{"compound": "CsGaAsH", "space_group": "P3m1", "method": "GGA-PBEsol", "remark": "doubtful", "mean electronic relative permittivity": 9.164, "long-wavelength refractive index (mean over directions)": 3.027}
{"compound": "Pb2La4I3", "space_group": "P-3m1, #164", "method": "optB86b-vdW", "barrier to sliding [meV/Å²]": 1.40, "barrier to sliding, at the harder gap if there are two [meV/Å²]": 1.40}
{"compound": "Ag12Au3Ga", "space_group": "P4/mmm", "method": "r²SCAN", "electrons per atom (filled shells, Ag 4d)": 9.9, "band centre from the Fermi level (filled shells, Ag 4d) [eV]": -4.81, "electrons per atom (filled shells, Au 5d)": 9.8, "band centre from the Fermi level (filled shells, Au 5d) [eV]": -4.31, "electrons per atom (filled shells, Ga 4s)": 1.5, "band centre from the Fermi level (filled shells, Ga 4s) [eV]": -6.33}
{"compound": "CaMg2MnSe4", "space_group": "I4/mmm, #139", "method": "r2SCAN shifted to the HSE06 gap", "calculated onset above band gap [eV]": 0.63, "onset of direct absorption at 10 per μm [eV]": 3.32, "direct absorption at 589 nm [per μm]": 0.00, "efficiency of an ideal solar cell 0.5 μm thick by direct absorption [%]": 4.9}
{"compound": "Li2MnCl5", "space_group": "Cm, #8", "method": "r2SCAN+U", "electrons per atom (filled shells, Mn 3d)": 5.1, "band centre from the valence band top (filled shells, Mn 3d) [eV]": -3.30, "electrons per atom (filled shells, Cl 3p)": 5.6, "band centre from the valence band top (filled shells, Cl 3p) [eV]": -1.61}
{"compound": "CrHfN2", "space_group": "I41/amd", "method": "r²SCAN", "unscreened plasma energy of free electrons [eV]": 5.69, "least unscreened plasma energy over polarisations [eV]": 4.16, "lowest plasmon [eV]": 2.33, "width of clear window above plasmon [eV]": 0.00, "plasmonic quality −ε1/ε2 at 633 nm": 0.47, "sunlight absorbed by an opaque piece [%]": 43}
{"compound": "corundum (Al2O3)", "system": "substitutional Cl on the O site paired with substitutional Zr on the Al site", "method": "r²SCAN", "remark": "Cl_O–Zr_Al(-1) has rearranged away from the named sites; the host may rearrange around Cl_O–Zr_Al(-1)", "transition level above valence band (0/-1) [eV]": 6.64}
{"compound": "C6O3N6", "space_group": "P2_1, #4", "system": "(001)-oriented surface", "method": "r2SCAN+D4", "surface energy [J/m²]": 0.1}
{"compound": "IrIn5", "space_group": "I4/mcm, #140", "method": "r²SCAN", "states at Fermi level with spin-orbit coupling [per eV per atom]": 0.38}
{"compound": "Hf2NiCu3AlGa", "space_group": "P3m1, #156", "system": "superlattice, 1/1 stacking", "method": "SCAN", "density of states within about 0.4 eV of the Fermi level [states/eV per atom]": 0.415}
{"compound": "GdGaO3", "space_group": "C2/m, #12", "method": "HISS", "volume [Å³ per atom]": 13}
{"compound": "Ba4AgTlI2", "space_group": "P2/m", "method": "r2SCAN+rVV10", "states at the Fermi level per eV per atom of its element (Ba 5d)": 0.64, "states at the Fermi level per eV per atom of its element (Ag 4d)": 0.015, "states at the Fermi level per eV per atom of its element (Tl 6s)": 0.009, "states at the Fermi level per eV per atom of its element (Tl 6p)": 0.95, "states at the Fermi level per eV per atom of its element (I 5p)": 0.020}